First-principles data

[GW (G0W0 from r²SCAN)] triclinic WCuO4 [P-1]: renormalisation factor Z at the valence-band maximum = 0.67, quasiparticle renormalization factor Z at the CBM = 0.67
[MACE-MPA-0 (machine-learned potential)] Mo2PtRh [I4/mmm]: lowest zone-center optical phonon frequency (negative if imaginary) = 108.5 1/cm
[HSE06] BeSnAsP [Cc]: computed smallest direct band-gap energy E_g,dir = 1.55 eV, computed E_g^SOC = 1.33 eV
[r2SCAN] IrCo2V [P4/mmm]: N(E_F) = 0.64 per eV per atom
[HSE06] V3Ta2N5 [P-6m2]: volume per atom = 9.3 Å³/atom
[a dielectric-dependent hybrid + SOC] Ba0.5Pb0.5Sn0.5Ti0.5O3/SrZrO3 on Ba0.5Pb0.5Sn0.5Ti0.5O3(001): valence band offset (Ba0.5Pb0.5Sn0.5Ti0.5O3 relative to SrZrO3) = 0.675 eV, computed E_g(Ba0.5Pb0.5Sn0.5Ti0.5O3) = 4.089 eV, computed E_g(SrZrO3) = 5.877 eV
[r²SCAN+U] Cs2Mn(SO4)2·6H2O [P21/c]: F_vib(50 K) = 169 meV atom⁻¹, F_vib(100 K) = 166 meV atom⁻¹, F_vib(200 K) = 156 meV atom⁻¹, F_vib(298 K) = 141 meV atom⁻¹, F_vib(600 K) = 68 meV atom⁻¹, F_vib(1000 K) = -72 meV atom⁻¹
[PBEsol] Cu2MnGeS2Te2 [Fmm2]: lowest zone-center optical phonon frequency (negative if imaginary) = 43.15 1/cm
[HSE06] Sn2Au5Sb2 [C2/m], (010) surface, 6.7 Å thin film: D(E) averaged from about 0.2 eV below to about 0.2 eV above E_F = 0.385 states/eV per atom
[HSE06] Fe6Cu16O17 [C2]: computed smallest direct band-gap energy E_g,dir = 2.09 eV, density ρ = 4.73 g cm⁻³, energy relative to the most stable decomposition products = 54 meV atom⁻¹
[r²SCAN with HSE06 band edges] Pr4Na5Si4O16F [I-4], substitutional chlorine on the oxygen site, Wyckoff site 8g, x = 0.11, y = 0.38, z = 0.03: ZPL energy for hole capture by the -1 charge state = 4.85 eV, Franck–Condon shift for hole capture at charge -1 = 1.54 eV, average phonon energy for hole capture in charge state -1 = 68 meV, lower bound to the Huang-Rhys S factor for hole capture at a centre in charge state -1 = 22.6, classical NMP hole-capture barrier (initial charge state -1) = 1.79 eV, photoluminescence peak energy for radiative recombination of a valence-band hole with the defect in charge state -1 = 3.31 eV
[r²SCAN+rVV10 shifted to the HSE06 gap] PdMgRbCl6 [C2]: computed energy difference ΔE (absorption onset minus band gap) = 0.06 eV, photon energy at which the direct absorption coefficient reaches 10 μm⁻¹ = 3.06 eV, direct-transition absorption coefficient α(589 nm) = 0.12 per μm, ideal solar cell efficiency η (thickness L = 0.5 μm, direct absorption) = 8.2 %